Computed values

Ni8TiGeSi6 (R3) / AM05 / unit cell volume (hexagonal axes, Z = 3) 555.4 Å³ / volume per atom 11.57 Å³